First-principles data

Q: What does r²SCAN give for Ir2CaSrSi2 (P4mm)?
A: The enthalpy of formation is -0.84 eV atom⁻¹.

Q: What does r2SCAN with hybrid band edges give for Si covered by Sr0.6Ta0.4O1.6 (remark: a learned potential made the glass; this method failed its lab check)?
A: The electron tunneling barrier is 1.195 eV and the hole tunneling barrier is 3.852 eV.

Task: estimate the r²SCAN result for Pt2Y4O (P2_1/m).
Answer: Vzz at the O nucleus 0.44 ×10²¹ V/m², ηQ(O) 0.49, magnitude of e²qQ/h at the O site 0.273 MHz and highest ν_NQR(O) 0.079 MHz

Q: What does r2SCAN+rVV10 give for PuAgCl6 (R-3)?
A: The first-neighbor distance r(Pu–Cl) is 2.53 angstrom and the first-neighbor distance r(Ag–Cl) is 2.66 angstrom.

Q: What does r2SCAN+rVV10 give for AgLaSrSe3 (Pnma)?
A: The C11 is 80.7 GPa, the C12 is 23.8 GPa, the C13 is 32.1 GPa, the C22 is 97.9 GPa, the C23 is 32.4 GPa and the C33 is 64.3 GPa.

Q: What does r²SCAN give for PtMo2Ti3 (P4/mmm)?
A: The number of electrons in occupied 3d states per Ti atom is 2.8, the centre of gravity of the occupied Ti 3d states with respect to the Fermi energy is -1.71 eV, the number of electrons in occupied 4d states per Mo atom is 5.5, the centre of gravity of the occupied Mo 4d states with respect to the Fermi energy is -1.72 eV, the number of electrons in occupied 5d states per Pt atom is 8.9 and the centre of gravity of the occupied Pt 5d states with respect to the Fermi energy is -4.07 eV.

Task: estimate the isotropic Eliashberg theory in r2SCAN result for Nb5TiC5 (C2/m).
Answer: isotropic Eliashberg Tc 1.7 K

Task: estimate the r2SCAN+D3(BJ) result for Nb2PdSe6 (C2/m) (-0.5% (100) biaxial strain).
Answer: atomic volume 21.9 Å³/atom

Task: estimate the r²SCAN result for Al3Ga2Ag4 (P3m1).
Answer: absorptive part of the interband relative permittivity at 0.5 eV 118, absorptive part of the interband relative permittivity at 0.75 eV 115, absorptive part of the interband relative permittivity at 1 eV 73, absorptive part of the interband relative permittivity at 1.25 eV 45, absorptive part of the interband relative permittivity at 1.5 eV 35 and absorptive part of the interband relative permittivity at 2 eV 19

Task: estimate the r2SCAN+rVV10 result for Ga2CaTe4 (Cccm).
Answer: total magnetic moment per atom 0.00 μB per atom

Task: estimate the r2SCAN+rVV10 and HSE06 result for Pt3CoO8 (R-3m).
Answer: static εr 10.3

Q: What does r2SCAN+SOC give for Rh3ScY2 (P4/mmm)?
A: The DOS within ~0.2 eV of EF is 0.419 states/eV per atom.

Q: What does r²SCAN give for Y2W2Ge2C (C2/m)?
A: The L* value is 73, the colour parameter a* is -2, the CIE 1976 b* coordinate is 1 and the metric chroma C*ab is 2.

Task: estimate the r²SCAN result for RbAlS2O8 (P-3m1).
Answer: calculated direct band gap 6.49 eV

Q: What does r²SCAN give for full-Heusler AlFeCo2?
A: The real dielectric function ε1(633 nm) is 23 and the imaginary permittivity ε″ at 633 nm is 40.

Q: What does r²SCAN give for B20 CoSi (P2_13)?
A: The solar-weighted absorptance of an optically thick sample is 54 %, the luminous transmittance T_lum for a 10 nm thin film is 28 % and the average interband ε₂ between 800 and 2500 nm is 28.